Simulation summary

Within DFT (r2SCAN), low-temperature phase manganese bismuth (space group #194) is found to have a cell volume V of 97.28 Å³ and a number of formula units Z of 2.
Within PET-OMat-S (machine-learned potential), Co3Fe6Si2Ge (space group #12) is found to have a cell volume V of 273.4 Å³ and a number of formula units Z of 2.
Within MS1, Mg6ZnGa2 (space group P-62m) is found to have a cell volume V of 178.1 Å³, a number of atoms in the cell of 9 and a volume per atom of 19.79 Å³.
RhCu5 (space group P2/m) was studied in DFT (r2SCAN), where its cell volume V equals 71.68 Å³ and its number of formula units Z equals 1.
PbSrBa2TeS3 (space group #6) was studied in PET-MAD-S 1.6 (machine-learned potential), where its cell volume V (Z = 1) equals 259.8 Å³.
LiF (lithium fluoride) was studied in PET-OMat-S (machine-learned potential), where its cell volume V equals 66.96 Å³ and its number of atoms in the cell equals 8.
Within DFT (r2SCAN), ordered Ga0.75Al0.25N (space group #65) is found to have a cell volume V (16 atoms) of 146.1 Å³.
MoV3N4 (space group #187) was studied in PET-OMAD-S (machine-learned potential), where its cell volume V (Z = 1) equals 69.91 Å³ and its volume per atom equals 8.739 Å³.
Within hybrid DFT (HSE06), Zr2Hf (space group #191) is found to have a cell volume V (Z = 1) of 68.17 Å³.
ordered Si0.5Ge0.5 (space group #51) was studied in DFT (PBEsol), where its cell volume V equals 85.14 Å³, its number of atoms in the cell equals 4 and its volume per atom equals 21.28 Å³.
AlCuAg (space group #44) was studied in DFT (r2SCAN), where its cell volume V equals 85.91 Å³ and its number of formula units Z equals 2.
Within DFT (r2SCAN), InFe2Zr2 (space group #127) (remark: doubtful) is found to have a cell volume V (10 atoms) of 180.7 Å³ and a volume per atom of 18.07 Å³.
Mo6Mg5O15 (space group #119) was studied in DFT (r2SCAN), where its cell volume V equals 560.6 Å³ and its number of atoms in the cell equals 52.
C4H3Cl4O4Rb (space group #2) was studied in r²SCAN+rVV10, where its cell volume V equals 486.1 Å³ and its number of atoms in the cell equals 32.
Within DFT (r2SCAN), AgGaTe2 (silver gallium telluride) (space group #122) is found to have a cell volume V of 491.5 Å³ and a number of atoms in the cell of 16.
Within r²SCAN+rVV10, Cu6BaP2 (space group #123) is found to have a cell volume V of 141.8 Å³ and a number of atoms in the cell of 9.
CoP4 (space group P21/c) was studied in DFT (r2SCAN), where its cell volume V (10 atoms) equals 142.7 Å³.
Within DFT (r2SCAN), Fe7O12 (space group Im-3) is found to have a cell volume V (38 atoms) of 391.4 Å³.
RuSb3O7 (space group #5) was studied in r²SCAN+rVV10, where its cell volume V equals 584.3 Å³ and its number of atoms in the cell equals 44.
Bi3Cu3Ag (space group #107) was studied in DFT (r2SCAN), where its cell volume V (14 atoms) equals 295.8 Å³ and its volume per atom equals 21.13 Å³.
Within GFN1-xTB (tight binding), Cu (copper) (space group #63) is found to have a cell volume V of 58.61 Å³ and a number of atoms in the cell of 4.
Within DFT (r2SCAN), CuAl2-type In2Cu (space group #140) is found to have a cell volume V of 234.6 Å³ and a number of atoms in the cell of 12.
Mn2Tb2O5 (space group #8) was studied in DFT (r2SCAN), where its cell volume V (18 atoms) equals 254.0 Å³.
Within r²SCAN+U, TcNiDy2O6 (space group #14) is found to have a cell volume V of 228.6 Å³ and a number of atoms in the cell of 20.
Bi2NiF8 (space group #12) was studied in rVV10 (remark: not the ground state), where its cell volume V equals 292.3 Å³ and its number of formula units Z equals 2.
PtMo3Nb4 (space group #47) was studied in rev-vdW-DF2, where its cell volume V equals 132.7 Å³ and its number of formula units Z equals 1.
ordered In0.5Al0.5Sb (space group #160) was studied in PET-OMAD-S+D3(BJ) (machine-learned potential), where its cell volume V (hexagonal axes, 12 atoms) equals 367.5 Å³.
Y2O3 (yttrium oxide) (space group #11) was studied in MACE-MPA-0 (machine-learned potential), where its cell volume V equals 281.7 Å³ and its number of formula units Z equals 4.
Within r²SCANh, Th2BiON (space group #119) is found to have a cell volume V (10 atoms) of 216.5 Å³ and a volume per atom of 21.65 Å³.
Within DFT (PBE), BiZnBa2Sb (space group #46) is found to have a cell volume V (Z = 4) of 755.9 Å³.
Within DFT (r2SCAN), GdNi2Sn2 (space group P4/nmm) is found to have a cell volume V of 192.6 Å³ and a number of formula units Z of 2.
Within DFT (r2SCAN), CuRuY4 (space group #15) is found to have a cell volume V (24 atoms) of 611.0 Å³.